kyanite (Al$_2$SiO$_5$), O monovacancy ($\mathrm{V_{O}}$), atomic position 2i: 0.44, 0.72, 0.94 | DD-RSH-CAM (remark: further charges may be stable) | ZPL position for electron capture by a center of charge +1 5.06 eV | relaxation energy E$_{rel}$ (electron capture, initial charge +1) 1.92 eV | average phonon energy for electron capture in charge state +1 79 meV | lower-bound estimate of the Huang–Rhys parameter S for electron trapping in charge state +1 24.2 | classical barrier for electron capture by multiphonon emission at a center of charge +1 1.29 eV | vertical emission energy for radiative electron capture by the +1 state 3.14 eV